Q: What does r²SCAN give for Ag2GaAlTe4 (I-4)?
A: The bulk modulus is 47 GPa.

Q: What does PBEsol give for Pt3Au2Cu (P-3m1)?
A: The bulk modulus is 229 GPa.